CaVF$_{4}$ (calcium vanadium fluoride) (I4$_{1}$md) / r²SCAN+U / number of 3d electrons per vanadium atom in filled states: 3.4 / VBM-referenced center of mass of the occupied V 3d partial DOS: -0.87 eV / number of 2p electrons per fluorine atom in filled states: 5.7 / VBM-referenced center of mass of the occupied F 2p partial DOS: -6.25 eV
ZnGeC (P-1) / r2SCAN / heat of formation: 0.07 eV/atom
intermetallic ZrMn$_{2}$ (Fd-3m) / HSE06 / electronic density of states near the Fermi level (within about 0.2 eV): 0.233 states/eV per atom / spin polarisation near the Fermi level: -14.14 % / largest local magnetic moment (spin contribution): 3.442 μ_B
intermetallic Y$_{2}$InAl$_{2}$ (P4/mbm) / r2SCAN / real dielectric function ε$_{1}$(633 nm): 0.76 / imaginary permittivity ε″ at 633 nm: 22
chalcopyrite In$_{0.5}$Ga$_{0.5}$P, substitutional Mn on the Ga site (Mn$_{Ga}$) / r²SCAN with HSE06 band edges (remark: further charges may be stable) / ZPL energy for electron capture by the 0 charge state: 1.29 eV
AgP$_{3}$Se$_{6}$ (C2), holes in the valence band / r²SCAN + SOC (remark: The undoped crystal's own electrons and holes change the coefficient by 10 μV/K or more up to 10¹⁸ per cm³ at 900 K, and the second set's often at heavier doping and lower temperature too. Those values hang on the gap, and on giving electrons and holes the same relaxation time. r2SCAN usually makes a gap too narrow. HSE06 gives these bands a gap of 1.38 eV) / Seebeck coefficient (1e+18 cm⁻³ doping, 300 K): 459 μV/K / Seebeck coefficient (1e+19 cm⁻³ doping, 300 K): 266 μV/K / Seebeck coefficient (1e+20 cm⁻³ doping, 300 K): 110 μV/K / Seebeck coefficient (1e+21 cm⁻³ doping, 300 K): 51 μV/K
BaSr$_{2}$S$_{3}$ (barium strontium sulfide) (C2/c) / HSE06 / cell parameter a: 7.557 Å / lattice parameter b: 13.09 Å / c-axis lattice parameter: 7.540 Å / ρ$_{calc}$: 3.860 g/cm³ / average nearest-neighbor distance: 3.031 Å / angle β between the conventional lattice vectors a and c: 109.4 degrees
BaYPd2P2 (P-3m1) / vdW-DF3-opt2 / heat of formation: -1.17 eV/atom